tetragonal TiNbWZn (space group P4mm) by DFT (r2SCAN) (remark: metallic, and in good metals electrons carry most of the heat) → bulk over shear modulus 3.72, longitudinal sound speed 4.75 km/s, transverse sound speed 2.11 km/s, mean sound speed 2.38 km/s, Debye temperature 281 K, minimum lattice thermal conductivity 0.78 W/(m K)
NbRhSb (space group F-43m) by DFT (r2SCAN) → calculated band gap with spin-orbit coupling 0.00 eV